Cu2CdSnTe4 in I-42m, Hg substituting for Cd, 1 in 4 | SCAN+rVV10 | computed energy separation between the highest filled and lowest empty states: 0.000 eV
Sc8Co6GaGe in I4/mmm | MACE-MPA-0 (machine-learned potential) | V/N: 16 Å³/atom
ScNiSi2 in Cmcm | r2SCAN meta-GGA | n(Sc 3d) per atom summed over filled states: 1.9 | centre of gravity of the occupied Sc 3d states with respect to the Fermi energy: -2.38 eV | n(Ni 3d) per atom summed over filled states: 8.9 | centre of gravity of the occupied Ni 3d states with respect to the Fermi energy: -2.79 eV | n(Si 3p) per atom summed over filled states: 3.1 | centre of gravity of the occupied Si 3p states with respect to the Fermi energy: -4.18 eV
Ba2Au in P-3m1 | r2SCAN+rVV10 | nearest-neighbour Ba–Au distance: 3.25 Å
BaPt3Au2 in P6/mmm, (0001) surface, ending in 3 Pt over BaAu2 | r2SCAN meta-GGA | work function φ: 5.7 eV
MgBeSn2As4 in I-4, O on As's site, in the growth that favours it most | r2SCAN+rVV10 with HSE06 band edges | formation energy in the +1 charge state with the Fermi level at the valence band maximum: 2.93 eV | formation energy in the 0 charge state with the Fermi level at the valence band maximum: 3.14 eV | formation energy in the -1 charge state with the Fermi level at the valence band maximum: 3.60 eV
Ti2InC MAX phase(0001) surface, top layer Ti, then C | r2SCAN meta-GGA | work function φ: 4.7 eV
Nb6VRh in Pm-3 | r2SCAN meta-GGA | imaginary part of the interband dielectric function at 0.5 eV: 111 | imaginary part of the interband dielectric function at 0.75 eV: 78 | imaginary part of the interband dielectric function at 1 eV: 70 | imaginary part of the interband dielectric function at 1.25 eV: 57 | imaginary part of the interband dielectric function at 1.5 eV: 45 | imaginary part of the interband dielectric function at 2 eV: 36
Ca2UO5 in P21/c | DFT (PBEsol) | V/N: 14 Å³/atom
La3Ti2Ge4N11 in Pc | r2SCAN meta-GGA | net magnetic moment μ: 0.0 Bohr magnetons per atom
alpha-BiB3O6 in C2, electrons | HSE06+SOC | thermopower at 600 K for a doping level of 1e+18 cm⁻³: -648 uV/K | thermopower at 600 K for a doping level of 1e+19 cm⁻³: -451 uV/K | thermopower at 600 K for a doping level of 1e+20 cm⁻³: -259 uV/K | thermopower at 600 K for a doping level of 1e+21 cm⁻³: -110 uV/K
Ca4Ga3Si in Pmm2 | r2SCAN meta-GGA | ħω_p (intraband, unscreened): 3.01 eV | lowest bare plasma energy over all polarisations: 1.90 eV | lowest plasmon energy: 12.42 eV | solar absorptance of an opaque sample: 53 % | luminous transmittance of a 10 nm thick film: 30 % | energy width ΔE of the hyperbolic window: 0.02 eV
CrP4O11 in P21/c | r2SCAN+U | convex hull distance ΔE_hull: 73 meV/atom | density: 2.64 g/cc
CuAu-ordered Ga0.5Al0.5N, nitrogen vacancy | r2SCAN with HSE06 band edges | 300 K emission peak width (FWHM) for capture of a VBM hole by the 0 charge state: 0.54 eV
CsRb3Cd2Pb2 in Pm | r2SCAN meta-GGA | effective mass of holes in a direction inclined at 12° to [10−1]: 0.82 m_e | hole effective mass along the b axis: 2.0 m_e | effective mass of holes in a direction inclined at 14° to [101]: 4.1 m_e
pyrite-type MgSe2, selenium vacancy, growth conditions giving the lowest defect formation energy | r2SCAN with HSE06 band edges | formation energy in the 0 charge state with the Fermi level at the valence band maximum: 1.28 eV | formation energy in the -1 charge state with the Fermi level at the valence band maximum: 3.38 eV | formation energy in the -2 charge state with the Fermi level at the valence band maximum: 5.49 eV
Hf4SbAsP2 in P-6m2 | r2SCAN meta-GGA | Vzz(Sb): -2.31 ×10²¹ V/m² | EFG asymmetry parameter η at the Sb site: 0.00 | absolute value of eQV_zz/h at the antimony nucleus: 30.4 MHz | highest NQR transition frequency for Sb: 9.11 MHz | Vzz(As): -1.26 ×10²¹ V/m² | EFG asymmetry parameter η at the As site: 0.00
Ba2Ti6O13 in C2/m | r2SCAN meta-GGA | T_ord (mean field): 184 K | Weiss temperature θW: -90 K
Ca2Zn3La in P4/mmm | SevenNet-0 (machine-learned potential) | E_form: -0.3 eV/atom
P63/mmc C(0001) on P21/c HfO2(10-1) | r2SCAN+rVV10 (remark: this method failed a lab check: work of separation) | interface separation energy: 0.31 J m-2
ZrS3 in Cmcm, self-localized hole | r2SCAN+rVV10 (remark: no self-trapped carrier was found) | energy gain upon self-trapping: 0.00 eV
CrNi3 in P4/mmm | GAM | electronic DOS in a window of about ±0.4 eV centered on the Fermi energy: 1.675 states/eV per atom
hexagonal Si3N4(10-10)/tetragonal AlInP2(100) [zincblende (110)] interface | r2SCAN+rVV10 | interface separation energy: 1.94 J m-2 | shortest distance across the interface: 1.76 Å | interface dipole: 1.51 eV
CdSb-type ZnAs(010)/tetragonal Ga2AsP(100) [zincblende (110)] interface | r2SCAN+rVV10 | interface separation energy: 1.12 J m-2 | shortest distance across the interface: 2.31 Å | interface dipole: -0.33 eV